ScGa2N3 (Imm2, no. 44) was studied in DFT-PBEsol, where its electron band mass equals 0.30 m_e.

Within r2SCAN+rVV10, Fr2MnPo2 (Ibam, no. 72) is found to have an electron band mass of 0.22 m_e.

Tl2SrSnCl6 (R3, no. 146) was studied in r2SCAN+rVV10, where its electron band mass equals 1.40 m_e.

Ba2CaSnSe4 (P2/m, no. 10) was studied in DFT (r2SCAN) (remark: doubtful), where its electron band mass equals 0.45 m_e.

2H-AgAlO2 ([11-20]–[1-100] shear strain: +1.2%) was studied in DFT-PBEsol, where its electron band mass equals 0.49 m_e.

Ba2BiInO6 (Pn-3, no. 201) was studied in DFT (r2SCAN), where its electron band mass equals 0.27 m_e.

AgMg2InSe4 (Cm, no. 8) was studied in r2SCAN+rVV10, where its electron band mass equals 0.16 m_e.

ordered GeS0.8Te0.2 (R-3m, no. 166) was studied in HISS (remark: doubtful), where its electron band mass equals 0.15 m_e.

Within r2SCAN+U+rVV10, RbTiBr3 (P-1) is found to have an electron band mass of 11.00 m_e.

Within LDA+U, C5FeO5 (C2/c, no. 15) is found to have an electron band mass of 3.88 m_e.

Within DFT-PBEsol, CaCuAuSiSe4 (C2, no. 5) (remark: doubtful: the gap is so narrow that the bands may be inverted) is found to have an electron band mass of 0.23 m_e.

Within r2SCAN+rVV10, TlCuPu2Se4 (Cmcm) is found to have an electron band mass of 7.90 m_e.

K5AsS4Cl2 (Amm2, no. 38) was studied in r2SCAN+rVV10, where its electron band mass equals 1.70 m_e.

NbMoBr6Cl4 (P1, no. 1) was studied in r2SCAN+U+rVV10, where its electron band mass equals 3.60 m_e.

Ba3SrRe2N6 (P-3m1) was studied in DFT (r2SCAN), where its electron band mass equals 2.10 m_e.

BaMgBiH (P3m1) was studied in DFT-PBEsol, where its electron band mass equals 0.26 m_e.

Within r2SCAN+rVV10, Na4SiGeO6 (Cm, no. 8) (superlattice, 1/1 stacking) is found to have an electron band mass of 0.46 m_e.

Within r2SCAN+rVV10, NaBeInCl4 (P21/m) is found to have an electron band mass of 0.95 m_e.

Within r2SCAN+U, Na3Ca2UO6 (C2/m, no. 12) is found to have an electron band mass of 10.00 m_e.

ScAlCl6 (C2, no. 5) was studied in rVV10 (remark: doubtful), where its electron band mass equals 2.62 m_e.

Within optB88-vdW, K3AgBr3I (Cm, no. 8) is found to have an electron band mass of 0.39 m_e.

Mg4Se3Te (Cm) was studied in TASK, where its electron band mass equals 0.28 m_e.

KSH (P21/m) was studied in DFT (r2SCAN), where its electron band mass equals 0.44 m_e.

ordered Ta1.8Nb0.2O5 (I-4, no. 82) was studied in DFT (r2SCAN), where its electron band mass equals 1.60 m_e.